r²SCAN gives triclinic CuZn2WO6 [P1, no. 1] a bulk modulus divided by modulus of rigidity of 2.16, a speed of longitudinal sound waves of 4.94 km/s, a shear-wave speed cs of 2.64 km/s, a mean acoustic wave velocity of 2.95 km/s, a θ_Debye of 395 K and a lower limit of lattice thermal conductivity of 1.2 W/(m K).

r²SCAN predicts that orthorhombic Rh6Zn5Si [Immm, no. 71] (remark: metallic, and in good metals electrons carry most of the heat) has a bulk modulus divided by modulus of rigidity of 2.28, a speed of longitudinal sound waves of 5.63 km/s, a shear-wave speed cs of 2.97 km/s, a mean acoustic wave velocity of 3.32 km/s, a θ_Debye of 419 K and a lower limit of lattice thermal conductivity of 1.2 W/(m K).

r²SCAN predicts that orthorhombic La2IrCu [Amm2, no. 38] (remark: metallic, and in good metals electrons carry most of the heat) has a bulk modulus divided by modulus of rigidity of 3.93, a speed of longitudinal sound waves of 3.27 km/s, a shear-wave speed cs of 1.43 km/s, a mean acoustic wave velocity of 1.61 km/s, a θ_Debye of 165 K and a lower limit of lattice thermal conductivity of 0.41 W/(m K).

r²SCAN predicts that tetragonal NdNi2Si2 [I4/mmm, no. 139] (remark: metallic, and in good metals electrons carry most of the heat) has a bulk modulus divided by modulus of rigidity of 1.81, a speed of longitudinal sound waves of 5.92 km/s, a shear-wave speed cs of 3.34 km/s, a mean acoustic wave velocity of 3.71 km/s, a θ_Debye of 442 K and a lower limit of lattice thermal conductivity of 1.1 W/(m K).

r²SCAN gives hexagonal Ba3YRu2O9 [P6_3/mmc, no. 194] a bulk modulus divided by modulus of rigidity of 2.33, a speed of longitudinal sound waves of 5.65 km/s, a shear-wave speed cs of 2.95 km/s, a mean acoustic wave velocity of 3.30 km/s, a θ_Debye of 402 K and a lower limit of lattice thermal conductivity of 1.1 W/(m K).

r²SCAN gives double perovskite La2MgSnO6 a bulk modulus divided by modulus of rigidity of 1.90, a speed of longitudinal sound waves of 6.17 km/s, a shear-wave speed cs of 3.43 km/s, a mean acoustic wave velocity of 3.82 km/s, a θ_Debye of 484 K and a lower limit of lattice thermal conductivity of 1.3 W/(m K).

r²SCAN predicts that NiZr2S4 [Cm] has a bulk modulus divided by modulus of rigidity of 1.74, a speed of longitudinal sound waves of 5.50 km/s, a shear-wave speed cs of 3.14 km/s, a mean acoustic wave velocity of 3.49 km/s, a θ_Debye of 387 K and a lower limit of lattice thermal conductivity of 0.91 W/(m K).

r²SCAN predicts that monoclinic Mg6InGa [C2/m, no. 12] (remark: metallic, and in good metals electrons carry most of the heat) has a bulk modulus divided by modulus of rigidity of 2.06, a speed of longitudinal sound waves of 4.82 km/s, a shear-wave speed cs of 2.61 km/s, a mean acoustic wave velocity of 2.92 km/s, a θ_Debye of 313 K and a lower limit of lattice thermal conductivity of 0.73 W/(m K).